First-principles data

Yb2RuH6 (space group Fm-3m) (at 300 K) was studied in r2SCAN meta-GGA, where its κ-weighted median phonon speed equals 2.2 km/s.
CdGa4As4S (space group R3m) (at 600 K) was studied in r2SCAN meta-GGA, where its median group velocity of heat-carrying phonons along the direction of lowest thermal conductivity equals 2.1 km/s and its median τ of heat-carrying phonons along the direction of lowest κ equals 50 ps.
Within r²SCAN+rVV10, SiNF (space group Pmn2₁, #31) (at 300 kelvin) is found to have a median velocity of phonons carrying heat along the best-conducting direction of 4.9 km/s and a median phonon lifetime (heat-carrying modes, κ_max direction) of 4.6 ps.
In₄MnZnS₈ (space group Cm, #8) (at 600 kelvin) was studied in r²SCAN+rVV10, where its median group velocity of heat-carrying phonons along the direction of lowest thermal conductivity equals 1.6 km/s and its median τ of heat-carrying phonons along the direction of lowest κ equals 37 ps.
Within r²SCAN+U+rVV10, titanium(III) oxide chloride (space group Pmmn, #59) (at 600 kelvin) is found to have a median velocity of phonons carrying heat along the best-conducting direction of 3.3 km/s and a median phonon lifetime (heat-carrying modes, κ_max direction) of 1.5 ps.
ZnKB₃O₆ (space group P-1, #2) (at 300 kelvin) was studied in r2SCAN meta-GGA, where its κ-weighted median phonon speed equals 3.0 km/s and its τ_median of heat-conducting phonons equals 6.4 ps.
Within r²SCAN+rVV10, SbAsP₂ (space group Cm, #8) (at 600 kelvin) is found to have a median group velocity of heat-carrying phonons along the direction of lowest thermal conductivity of 1.4 km/s and a median τ of heat-carrying phonons along the direction of lowest κ of 20 ps.
V(PO4)F (space group C2/c) (at 600 K) was studied in r²SCAN+U, where its median group velocity of heat-carrying phonons along the direction of lowest thermal conductivity equals 2.1 km/s and its median τ of heat-carrying phonons along the direction of lowest κ equals 2.7 ps.
tin(II) oxide (space group Pmn2₁, #31) (at 300 kelvin) was studied in r²SCAN+rVV10, where its median group velocity of heat-carrying phonons along the direction of lowest thermal conductivity equals 1.1 km/s and its median τ of heat-carrying phonons along the direction of lowest κ equals 81 ps.
ordered In₀.₂₅Al₀.₇₅Te (space group P6₃mc, #186) (at 300 kelvin) was studied in r²SCAN+rVV10, where its median group velocity of heat-carrying phonons along the direction of lowest thermal conductivity equals 1.1 km/s and its median τ of heat-carrying phonons along the direction of lowest κ equals 74 ps.
Within r²SCAN+rVV10, ErO₂H₂Cl (space group P2₁/m, #11) (at 300 kelvin) is found to have a median group velocity of heat-carrying phonons along the direction of lowest thermal conductivity of 1.7 km/s and a median τ of heat-carrying phonons along the direction of lowest κ of 20 ps.
magnesium indium telluride (space group R-3m, #166) (at 300 kelvin) was studied in r²SCAN+rVV10, where its median group velocity of heat-carrying phonons along the direction of lowest thermal conductivity equals 1.1 km/s and its median τ of heat-carrying phonons along the direction of lowest κ equals 72 ps.
copper metagermanate (space group C2/m, #12) (at 300 kelvin) was studied in r²SCAN+rVV10, where its median velocity of phonons carrying heat along the best-conducting direction equals 2.7 km/s and its median phonon lifetime (heat-carrying modes, κ_max direction) equals 9.5 ps.
Within r2SCAN meta-GGA, Pt₃Ta₂S₈ (space group Pbam, #55) (at 300 kelvin) is found to have a median velocity of phonons carrying heat along the best-conducting direction of 2.1 km/s and a median phonon lifetime (heat-carrying modes, κ_max direction) of 32 ps.
Within r2SCAN meta-GGA, Bi₂Ca₂O₂S₃ (space group C2/m, #12) (at 300 kelvin) is found to have a median group velocity of heat-carrying phonons along the direction of lowest thermal conductivity of 1.5 km/s and a median τ of heat-carrying phonons along the direction of lowest κ of 11 ps.
Within r²SCAN+rVV10, PtRb₂Se₂ (space group Immm, #71) (at 600 kelvin) is found to have a median velocity of phonons carrying heat along the best-conducting direction of 1.9 km/s and a median phonon lifetime (heat-carrying modes, κ_max direction) of 3.4 ps.
Within r2SCAN meta-GGA, B19 RhMo (at 300 kelvin) is found to have a median velocity of phonons carrying heat along the best-conducting direction of 1.9 km/s and a median phonon lifetime (heat-carrying modes, κ_max direction) of 14 ps.
titanium (space group P6/mmm, #191) (at 600 kelvin) was studied in r2SCAN meta-GGA, where its median group velocity of heat-carrying phonons along the direction of lowest thermal conductivity equals 2.2 km/s and its median τ of heat-carrying phonons along the direction of lowest κ equals 3.3 ps.
Within r²SCAN+rVV10, AuKS (space group Cmcm, #63) (at 300 kelvin) is found to have a median velocity of phonons carrying heat along the best-conducting direction of 1.5 km/s and a median phonon lifetime (heat-carrying modes, κ_max direction) of 5.0 ps.
Within r2SCAN meta-GGA, ZrCa₂S₄ (space group Pbam, #55) (at 300 kelvin) is found to have a median velocity of phonons carrying heat along the best-conducting direction of 2.5 km/s and a median phonon lifetime (heat-carrying modes, κ_max direction) of 3.2 ps.
Within r²SCAN+rVV10, BiZnSr₂As (space group P2₁/m, #11) (at 300 kelvin) is found to have a median velocity of phonons carrying heat along the best-conducting direction of 1.4 km/s and a median phonon lifetime (heat-carrying modes, κ_max direction) of 11 ps.
tantalum(III) nitride (space group P-62m, #189) (at 300 kelvin) was studied in r2SCAN meta-GGA, where its median velocity of phonons carrying heat along the best-conducting direction equals 1.5 km/s and its median phonon lifetime (heat-carrying modes, κ_max direction) equals 140 ps.
Within r²SCAN+rVV10, monoclinic gallium monotelluride (at 600 kelvin) is found to have a median group velocity of heat-carrying phonons along the direction of lowest thermal conductivity of 0.73 km/s and a median τ of heat-carrying phonons along the direction of lowest κ of 27 ps.
Within r²SCAN+rVV10, 1T-zirconium(IV) telluride (at 300 kelvin) is found to have a median velocity of phonons carrying heat along the best-conducting direction of 1.5 km/s and a median phonon lifetime (heat-carrying modes, κ_max direction) of 18 ps.
Within r²SCAN+rVV10, Ac₂NI₂Cl (space group Ibam, #72) (at 600 kelvin) is found to have a median group velocity of heat-carrying phonons along the direction of lowest thermal conductivity of 1.1 km/s and a median τ of heat-carrying phonons along the direction of lowest κ of 5.1 ps.
UB2O6 (space group C2/c) (at 300 K) was studied in r²SCAN+rVV10, where its median group velocity of heat-carrying phonons along the direction of lowest thermal conductivity equals 1.4 km/s.
dilithium manganese silicate (space group Pmn2₁, #31) (at 300 kelvin) was studied in r²SCAN+U, where its median velocity of phonons carrying heat along the best-conducting direction equals 2.8 km/s and its median phonon lifetime (heat-carrying modes, κ_max direction) equals 13 ps.
gold monosulfide (space group C2/m, #12) (at 600 kelvin) was studied in r²SCAN+rVV10, where its median group velocity of heat-carrying phonons along the direction of lowest thermal conductivity equals 0.74 km/s and its median τ of heat-carrying phonons along the direction of lowest κ equals 11 ps.
MnMgTeO₆ (space group P-31c, #163) (at 600 kelvin) was studied in r²SCAN+U, where its median group velocity of heat-carrying phonons along the direction of lowest thermal conductivity equals 2.3 km/s and its median τ of heat-carrying phonons along the direction of lowest κ equals 5.9 ps.
CdCl2-type cobaltous chloride (at 300 kelvin) was studied in r²SCAN+U+rVV10, where its median group velocity of heat-carrying phonons along the direction of lowest thermal conductivity equals 1.5 km/s and its median τ of heat-carrying phonons along the direction of lowest κ equals 23 ps.
DySeO₃Cl (space group Pnma, #62) (at 600 kelvin) was studied in r2SCAN meta-GGA, where its median velocity of phonons carrying heat along the best-conducting direction equals 2.3 km/s and its median phonon lifetime (heat-carrying modes, κ_max direction) equals 2.6 ps.